Simulation summary

Calculations on a neutral Cu interstitial in Pb4SnTe5 [Immm] (30-atom cell, from the pure elements) with DFT-r2SCAN yield a formation energy of 1.42 eV.
Calculations on a neutral fluorine interstitial defect in tetragonal In2GaAl3Sb6 [P-4m2, no. 115] (24-atom cell, from the pure elements) with r2SCAN+D3(BJ)-ATM (remark: doubtful: it includes the strain energy of another functional's geometry) yield a formation energy of -2.93 eV.
With DFT-r2SCAN, we obtain for a neutral nitrogen vacancy in orthorhombic Ti4GaN2 [Cmcm, no. 63] (N-rich) a formation energy of 4.45 eV.
Calculations on a neutral selenium vacancy (next to 2 Bi, 3 In and 1 La) in monoclinic LaIn2BiSe4 [P2/m, no. 10] (32-atom cell, from the pure elements) with DFT-HSE06 (remark: doubtful: it includes the strain energy of another functional's geometry) yield a formation energy of 2.17 eV.
With DFT-HSE06, we obtain for neutral antisite nickel on the palladium sublattice in cubic ScPdNi4 [F-43m, no. 216] (24-atom cell, from the pure elements) (remark: doubtful: it includes the strain energy of another functional's geometry) a formation energy of 1.08 eV.
Calculations on a neutral boron vacancy in orthorhombic Ba3BPS7 [Pnma, no. 62] (B-rich) with r2SCAN+rVV10 yield a formation energy of 3.08 eV.
With DFT-PBEsol, we obtain for a neutral sulfur vacancy in monoclinic Ga2SSe2 [Cm, no. 8] (30-atom cell, from the pure elements) a formation energy of 2.78 eV.
With DFT (LDA), we obtain for neutral antisite magnesium on the zinc sublattice in tetragonal Mg2Rh2Zn [P4/mbm, no. 127] (40-atom cell, from the pure elements) (remark: doubtful: it includes the strain energy of another functional's geometry) a formation energy of 0.13 eV.
With DFT-PBEsol, we obtain for a neutral Te vacancy in La2NTe [Cccm] (32-atom cell, from the pure elements) a formation energy of 3.45 eV.
With PET-OMat-S (machine-learned potential), we obtain for neutral antisite hafnium on the magnesium sublattice in cubic MgHfPtZn [F-43m, no. 216] (32-atom cell, from the pure elements) a formation energy of 0.29 eV.
With DFT (LDA), we obtain for a neutral native arsenic interstitial in monoclinic GaAl3As4 [Cm, no. 8] (32-atom cell, from the pure elements) (remark: doubtful: it includes the strain energy of another functional's geometry) a formation energy of 3.08 eV.
Calculations on a neutral Sb vacancy in Ti6CoSb2 [P-62m] (27-atom cell, from the pure elements) with DFT-r2SCAN yield a formation energy of 4.01 eV.
Calculations on a neutral Pt vacancy (site 4 of 4) in Mn2Pt9Sn [P4/mmm] (24-atom cell, from the pure elements) with DFT-PBEsol yield a formation energy of 1.14 eV.
Calculations on a neutral gallium vacancy (site 4 of 6) in triclinic Ga6AlSb7 [P1, no. 1] (28-atom cell, from the pure elements) with DFT-PBEsol yield a formation energy of 2.02 eV.
With DFT-r2SCAN, we obtain for a neutral titanium vacancy in tetragonal TiAl3 [I4/mmm, no. 139] (site 4e at 0 0 0.06, Ti-rich) a formation energy of 2.35 eV.
Calculations on a neutral sulfur vacancy in orthorhombic Ta3S2 [Aem2, no. 39] (site 8d at 0.17 0.04 0.88, S-rich) with DFT-r2SCAN yield a formation energy of 3.41 eV.
With DFT-PBEsol, we obtain for a neutral native magnesium interstitial in monoclinic BaMg4In8 [C2/m, no. 12] (26-atom cell, from the pure elements) (remark: doubtful) a formation energy of 0.80 eV.
With vdW-DF-cx, we obtain for a neutral Te vacancy (site 5 of 6) in HgZnTe2 [P1] (24-atom cell, from the pure elements) (remark: doubtful: it includes the strain energy of another functional's geometry) a formation energy of 1.79 eV.
With DFT-PBEsol, we obtain for neutral antisite carbon on the silicon sublattice in hexagonal V4AuSiC2 [P-6m2, no. 187] (32-atom cell, from the pure elements) a formation energy of 2.98 eV.
Calculations on a neutral Hg-on-Se antisite (next to 1 Hg and 3 Zn) in Hg3Zn3S4Se2 [Cm] (36-atom cell, from the pure elements) with DFT-PBEsol yield a formation energy of 2.95 eV.
Calculations on a neutral nitrogen vacancy in hexagonal W2N [P63/mmc, no. 194] (N-rich) with DFT-r2SCAN yield a formation energy of 3.32 eV.
With DFT-r2SCAN, we obtain for neutral antisite cobalt on the platinum sublattice (5-fold site) in tetragonal Ca2CoPt3Si4 [P-4m2, no. 115] (30-atom cell, from the pure elements) a formation energy of 1.43 eV.
With DFT-PBEsol, we obtain for a neutral cadmium vacancy (site 5 of 6) in rhombohedral Cd6HgTe7 [R3m, no. 160] (42-atom cell, from the pure elements) a formation energy of 2.41 eV.
With PET-OMat-S (machine-learned potential), we obtain for neutral antisite chromium on the molybdenum sublattice in trigonal MoCrC [P3m1, no. 156] (27-atom cell, from the pure elements) a formation energy of 0.14 eV.
Calculations on a neutral hydrogen vacancy in PbFCl-type CaHCl [P4/nmm, no. 129] (48-atom cell, from the pure elements) with DFT-HSE06 (remark: doubtful: it includes the strain energy of another functional's geometry) yield a formation energy of 1.47 eV.
With DFT-r2SCAN, we obtain for a neutral gadolinium vacancy in rhombohedral Gd6WO12 [R-3, no. 148] (Gd-rich) a formation energy of 12.88 eV.
With r2SCAN+D3(BJ)-ATM, we obtain for a neutral F vacancy (11-fold site) in CaF2 [P-62m] (54-atom cell, Ca-rich) (remark: doubtful: it includes the strain energy of another functional's geometry) a formation energy of 0.63 eV.
With r2SCAN+rVV10, we obtain for a neutral Se vacancy in 3R-MoSeS [R3m] (Se-rich) a formation energy of 2.74 eV.
Calculations on a neutral Zn-on-Y antisite in Mg3Y3AgZn2 [P31m] (27-atom cell, from the pure elements) with DFT-PBEsol yield a formation energy of 1.43 eV.
Calculations on a neutral copper interstitial defect in tetragonal WOI3 [P42/mnm, no. 136] (40-atom cell, from the pure elements) with DFT-r2SCAN (remark: doubtful: it includes the strain energy of another functional's geometry) yield a formation energy of -1.09 eV.
With DFT (LDA), we obtain for neutral antisite selenium on the palladium sublattice in rhombohedral Pd2Se3 [R-3c, no. 167] (30-atom cell, Se-rich) (remark: doubtful: it includes the strain energy of another functional's geometry) a formation energy of 0.72 eV.
With DFT-PBEsol, we obtain for a neutral lanthanum vacancy (next to 3 Al and 4 Si) in orthorhombic La2AlSi [Amm2, no. 38] (48-atom cell, from the pure elements) a formation energy of 3.14 eV.